Formula & Symmetry & Functional & Result \\
\hline
CdN$_4$H$_8$Cl$_2$ & C2/m & HSE & unit cell volume (Z = 2) 324.2 Å³ \\
SiZr$_3$O$_8$ & Pmm2 & SevenNet-l3i5 (machine-learned potential) & unit cell volume (12 atoms) 136.4 Å³; volume per atom 11.36 Å³ \\
Co$_2$Sr$_3$O$_5$Cl$_2$ & Ccce & r²SCAN+U & unit cell volume (Z = 4) 742.6 Å³ \\
Se3S & P1 & r²SCAN+D3(BJ) & unit cell volume 111.4 Å³; number of formula units Z 1 \\
Li2CaTiO4 & I-42m & r²SCAN & unit cell volume (Z = 2) 177.6 Å³ \\
InAg$_3$Sr$_2$ & Cm & vdW-DF2 & unit cell volume 358.2 Å³; number of atoms in the cell 12 \\
NiAs-type titanium monoselenide & - & r²SCAN & unit cell volume (4 atoms) 68.60 Å³ \\
sodium fluorotitanate & P$\bar{3}$1m & mBEEF & unit cell volume 114.3 Å³; number of formula units Z 1 \\
CuKSe & P6$_3$/mmc & GGA-PBEsol & unit cell volume 141.3 Å³; number of atoms in the cell 6 \\
ordered InP$_{0.2}$As$_{0.8}$ & I$\bar{4}$m2 & PET-OMat-S+D3(BJ) (machine-learned potential) & unit cell volume 559.3 Å³; number of atoms in the cell 20 \\
NiTiSi & P6$_3$mc & LDA & unit cell volume (6 atoms) 76.41 Å³; volume per atom 12.74 Å³ \\
CaMn2As2 & I4/mmm & r²SCAN & unit cell volume (10 atoms) 204.4 Å³ \\
BiAgBa & P$\bar{6}$m2 & SCAN & unit cell volume 100.2 Å³; number of formula units Z 1; volume per atom 33.38 Å³ \\
LaNiSb & P63/mmc & r²SCAN+rVV10 & unit cell volume (6 atoms) 141.1 Å³; volume per atom 23.52 Å³ \\
ordered ZnS$_{0.5}$Te$_{0.5}$ & P3m1 & HSE & unit cell volume (12 atoms) 292.0 Å³; volume per atom 24.33 Å³ \\
Cu$_6$Pt$_3$NiSc$_6$ & P$\bar{6}$ & PET-OMAD-S (machine-learned potential) & unit cell volume 260.5 Å³; number of atoms in the cell 16 \\
Al$_5$Ir$_4$Mo & P4/mmm & OFR2 & unit cell volume (10 atoms) 136.5 Å³ \\
indium selenide bromide & P3m1 & HSE06+D3 & unit cell volume 86.84 Å³; number of atoms in the cell 3; volume per atom 28.95 Å³ \\
cadmium telluride & - & LDA & unit cell volume (8 atoms) 264.9 Å³; volume per atom 33.11 Å³ \\
TlPtCsP$_2$ & Cmcm & r²SCAN+rVV10 & unit cell volume 558.0 Å³; number of formula units Z 4; volume per atom 27.90 Å³ \\
KNa2AuO & P4/mmm & MACE-MPA-0 (machine-learned potential) & unit cell volume 116.9 Å³; number of atoms in the cell 5 \\
Ir$_3$FeCs$_{12}$F$_{28}$ & Immm & r²SCAN & unit cell volume (88 atoms) 1814 Å³; volume per atom 20.61 Å³ \\
In9B & P63/mmc & r²SCAN & unit cell volume 531.6 Å³; number of formula units Z 2; volume per atom 26.58 Å³ \\
SnClI & Pnma & LDA & unit cell volume 342.9 Å³; number of atoms in the cell 12; volume per atom 28.57 Å³ \\